Calculated properties

r²SCAN gives La₂Rh₂Cu (Immm) a permittivity at 633 nm (ε1) of 5.4 and a permittivity at 633 nm (ε2) of 19.
r²SCAN gives TaNb₁₄Mo (P4/mmm) a permittivity at 633 nm (ε1) of -2.1 and a permittivity at 633 nm (ε2) of 20.